Computed values

Within HSE06+D3(BJ), a neutral platinum monovacancy (next to 3 S and 3 Se) in TaPt2SSe5 in P3m1 (periodic cell with 36 atoms) is found to have an electronic density of states near the Fermi level (within about 0.4 eV) of 0.351 states/eV per atom.